Computed values

compound, symmetry, method, result
KNaTlF₅, "C2/c, no. 15", r2SCAN, electron effective mass at 9° from the c axis 0.75 m0; mn* at 9° to the bc-plane normal 0.91 m0; electron effective mass along b 0.94 m0
Rb₂DyAcSe₄, "P2/m, no. 10", r2SCAN+rVV10, electron effective mass along b 0.49 m0; electron effective mass along the a axis 0.53 m0; conduction-band effective mass normal to the (001) plane 0.76 m0
Na₂MgZrS₄, "P2/m, no. 10", r2SCAN, electron effective mass along b 0.30 m0; effective mass of electrons in the [101] direction 0.90 m0; electron mass 3° off the [101̄] direction 9.0 m0
BeGeAsP, I212121, r2SCAN, electron effective mass along b 0.32 m0; electron effective mass along the a axis 0.34 m0; electron mass parallel to the c-axis 0.76 m0
aravaipaite (Pb₃AlF₉·H₂O), "P1̄, no. 2", r2SCAN, electron mass 2° off the [110] direction 0.91 m0; effective mass of electrons in the [11̄0] direction 1.2 m0; conduction-band effective mass at 2° from the normal to the (001) plane 9.2 m0
Ga(NO₂)(NO₃)₄, "I4̄, no. 82", r2SCAN+rVV10, electron mass parallel to the c-axis 41 m0
BaNb10SiO19, P63, r2SCAN, conduction-band effective mass parallel to the ab plane 14 m0; electron mass parallel to the c-axis 7.3 m0
CdSb₂S₄, "C2/m, no. 12", r2SCAN+rVV10, electron effective mass along b 0.23 m0; electron effective mass at 11° from the c axis 0.51 m0; mn* at 11° to the bc-plane normal 1.6 m0
AcGaNpO₆, "P312, no. 149", r2SCAN, conduction-band effective mass parallel to the ab plane 6.2 m0; electron mass parallel to the c-axis 13 m0
Na₂UTaO₆, "P4mm, no. 99", r2SCAN+U, conduction-band effective mass parallel to the ab plane 2.6 m0; electron mass parallel to the c-axis 5.1 m0
Cu₆OF₁₁, "P1, no. 1", r2SCAN, electron effective mass along the a axis 2.2 m0; electron mass 27° off the [11̄1̄] direction 49 m0
AlS, "R3̄m, no. 166", r2SCAN+rVV10, conduction-band effective mass parallel to the ab plane 0.50 m0; electron mass parallel to the c-axis 0.45 m0
CoSc2TiO6, R3, r2SCAN+U, conduction-band effective mass parallel to the ab plane 5.0 m0; electron mass parallel to the c-axis 25 m0
Tl2Ca3O6, Pbam, r2SCAN, electron effective mass along b 0.29 m0; electron mass parallel to the c-axis 0.38 m0; electron effective mass along the a axis 0.42 m0
Ca2(SO4)2·H2O, P31, r2SCAN, conduction-band effective mass parallel to the ab plane 0.63 m0; electron mass parallel to the c-axis 0.64 m0
Fe₂SiO₄, "Pnma, no. 62", r2SCAN+U, electron effective mass along b 1.2 m0; electron mass parallel to the c-axis 2.4 m0; electron effective mass along the a axis 5.7 m0
Ca6N3H2I, P-3m1, r2SCAN, conduction-band effective mass parallel to the ab plane 0.87 m0; electron mass parallel to the c-axis 2.0 m0
beta-GaO(OH), -, r2SCAN, electron effective mass along the a axis 0.30 m0; electron mass parallel to the c-axis 0.31 m0; electron effective mass along b 0.35 m0
InAsO3, Pnma, r2SCAN, electron mass parallel to the c-axis 0.75 m0; electron effective mass along the a axis 0.91 m0; electron effective mass along b 1.0 m0
Rb₂WClF₆, "P1, no. 1", r2SCAN+U, electron effective mass at 5° from the b axis 16 m0; effective mass mn* for electrons 8° away from the a axis 26 m0
RbMoO₂F₃, "Imma, no. 74", r2SCAN, electron effective mass along b 3.1 m0; electron effective mass along the a axis 3.1 m0; electron mass parallel to the c-axis 16 m0
Fr₃WF₈, "I4̄2m, no. 121", r2SCAN+U, conduction-band effective mass parallel to the ab plane 3.7 m0; electron mass parallel to the c-axis 2.9 m0
KAcTe₂, "R3̄m, no. 166", r2SCAN+rVV10, conduction-band effective mass parallel to the ab plane 0.45 m0; electron mass parallel to the c-axis 0.60 m0
C₅H₉N₉O₂S, "P1̄, no. 2", r2SCAN+rVV10, effective mass mn* for electrons 17° away from the a axis 2.2 m0; electron effective mass at 18° from the b axis 4.8 m0